crystal  symmetry  system  theory  remark  result
ordered MgSe0.8S0.2  Immm  substitutional F impurity at the Se site, on the 4j site with fractional coordinates 0.5, 0, 0.3  r2SCAN with HSE06 band edges  -  E(+1/0) - E_VBM 2.68 eV; E_CBM - E(+1/0) 0.01 eV
CuTiPSe5  P-1  vacancy on the Ti sublattice, Wyckoff site 2i, x = 0.23, y = 0.5, z = 0.5  hybrid DFT (HSE06)  further charges may be stable  E(+2/+1) - E_VBM 0.08 eV; E_CBM - E(+2/+1) 0.86 eV; E(+1/0) - E_VBM 0.28 eV; E_CBM - E(+1/0) 0.66 eV; E(0/−2) - E_VBM 0.67 eV; E_CBM - E(0/−2) 0.26 eV
BiSbTe3  R3m  substitutional Sn impurity at the Bi site  DD-RSH-CAM  -  E(0/−1) - E_VBM 0.00 eV; E_CBM - E(0/−1) 0.50 eV
orthorhombic scandium molybdate  -  Sc on the Mo site, Wyckoff 8d, x = 0.14, y = 0.4, z = 0.38  r2SCAN with HSE06 band edges  -  E(+2/0) - E_VBM 2.15 eV; E_CBM - E(+2/0) 2.99 eV; E(0/−1) - E_VBM 2.87 eV; E_CBM - E(0/−1) 2.27 eV
amorphous Si36.36N18.18O45.45 (at.%)  -  substitutional Ti impurity at the Si site, avg. over sites  hybrid DFT (HSE06)  this method failed its lab check in oxides; a learned potential made the glass; HSE06 spreads holes too much in silica; the carrier often lies away from the defect  E(+1/0) - E_VBM 0.17 eV; E_CBM - E(+1/0) 5.28 eV
Mg2Te2O7  Cm  Cl on O's site, site 4b at 0.39 0.19 0.68  hybrid DFT (HSE06)  -  E(+1/−1) - E_VBM 2.35 eV; E_CBM - E(+1/−1) 2.14 eV
Rb2PdF6  Fm-3m  H interstitial  hybrid DFT (HSE06)  -  E(+1/0) - E_VBM 2.19 eV; E_CBM - E(+1/0) 2.42 eV; E(0/−1) - E_VBM 3.55 eV; E_CBM - E(0/−1) 1.06 eV
NaY(PO4)F  C2/m  substitutional N impurity at the O site, on the 8j site with fractional coordinates 0.19, 0.32, 0.65  hybrid DFT (HSE06)  -  E(+2/+1) - E_VBM 1.32 eV; E_CBM - E(+2/+1) 6.20 eV; E(+1/0) - E_VBM 1.51 eV; E_CBM - E(+1/0) 6.01 eV; E(0/−1) - E_VBM 2.89 eV; E_CBM - E(0/−1) 4.63 eV
ZnSnAsP  I212121  Mn on Sn's site  hybrid DFT (HSE06)  -  E(−1/−2) - E_VBM 0.65 eV; E_CBM - E(−1/−2) 0.49 eV
RbSmO2  R-3m  interstitial Rb  hybrid DFT (HSE06)  further charges may be stable; 4f levels left out  E(+1/0) - E_VBM 4.90 eV; E_CBM - E(+1/0) 0.03 eV
Bi2O2(SeO4)  Ccce  vacancy on the O sublattice, Wyckoff site 16i, x = 0.16, y = 0.18, z = 0.41  r2SCAN with HSE06 band edges  further charges may be stable  E(+2/0) - E_VBM 1.14 eV; E_CBM - E(+2/0) 2.39 eV
SrCuSb  P63/mmc  vacancy on the Sr sublattice  r2SCAN+rVV10 with HSE06 band edges  -  E(0/−1) - E_VBM 0.01 eV; E_CBM - E(0/−1) 0.40 eV; E(−1/−2) - E_VBM 0.03 eV; E_CBM - E(−1/−2) 0.37 eV
ordered Hf0.5Zr0.5O2  Pc  Y–La complex (Y_Zr–La_Hf), modeled as an ordered alloy  PBE0  the host may rearrange around La_Hf–Y_Zr(+2); the host may rearrange around La_Hf–Y_Zr(+1)  E(+2/+1) - E_VBM 0.81 eV
CuIn2PS2  I-4m2  Mg on Cu's site  r2SCAN with HSE06 band edges  -  E(+1/0) - E_VBM 0.97 eV; E_CBM - E(+1/0) 0.01 eV
amorphous HfAl2O5  -  Rh on Al's site, mean over sites  hybrid DFT (HSE06)  this method failed its lab check; a learned potential made the glass  E(+1/0) - E_VBM 1.50 eV; E_CBM - E(+1/0) 4.23 eV; E(0/−1) - E_VBM 2.95 eV; E_CBM - E(0/−1) 2.78 eV; E(−1/−2) - E_VBM 4.20 eV; E_CBM - E(−1/−2) 1.53 eV
Dy2O3 (dysprosia)  Ia-3  substitutional S impurity at the O site  DD-RSH-CAM  further charges may be stable; 4f levels left out  E(+4/+2) - E_VBM 2.23 eV; E_CBM - E(+4/+2) 4.68 eV; E(+2/0) - E_VBM 2.79 eV; E_CBM - E(+2/0) 4.12 eV; E(0/−1) - E_VBM 6.19 eV; E_CBM - E(0/−1) 0.72 eV
wurtzite AlN  P63mc  Au on Al's site  r2SCAN with HSE06 band edges  -  E(−1/−2) - E_VBM 2.99 eV; E_CBM - E(−1/−2) 2.61 eV
hexagonal lanthana  -  substitutional Co impurity at the La site  hybrid DFT (HSE06)  -  E(+1/0) - E_VBM 0.94 eV; E_CBM - E(+1/0) 4.34 eV; E(0/−1) - E_VBM 2.02 eV; E_CBM - E(0/−1) 3.25 eV; E(−1/−2) - E_VBM 4.44 eV; E_CBM - E(−1/−2) 0.84 eV
tetragonal germania  -  vacancy on the O sublattice  PBE0  -  E(+2/0) - E_VBM 3.02 eV
AgIn2AsS2  I-4m2  In on the Ag site  r2SCAN+rVV10 with HSE06 band edges  further charges may be stable  E(+2/+1) - E_VBM 0.76 eV; E_CBM - E(+2/+1) 0.04 eV; E(+1/0) - E_VBM 0.79 eV; E_CBM - E(+1/0) 0.01 eV
monoclinic hafnia  P21/c  vacancy–C complex (V_O–C_O)  DFT (r2SCAN)  -  E(+4/0) - E_VBM 1.69 eV; E(0/−1) - E_VBM 3.73 eV; E(−1/−2) - E_VBM 4.08 eV
MgZrN2  I41/amd  Li on Mg's site  r2SCAN with HSE06 band edges  -  E(0/−1) - E_VBM 0.00 eV; E_CBM - E(0/−1) 1.59 eV
α-quartz silicon dioxide  -  Cu–Al complex (Cu_i–Al_Si)  DFT (r2SCAN)  -  E(+1/0) - E_VBM 1.80 eV
SrGa2Si2O8  P21/c  H interstitial  hybrid DFT (HSE06)  -  E(+1/−1) - E_VBM 4.53 eV; E_CBM - E(+1/−1) 1.44 eV